First-principles data

At the r2SCAN meta-GGA level, URhGa [P6̄2m, no. 189] shows a magnetic moment of 0.00 μB per formula unit.
According to MS-B86bl, Tb₂BiO₂ [I4/mmm, no. 139] (remark: another spin order may be lower) has a magnetic moment of 11.89 μB per formula unit.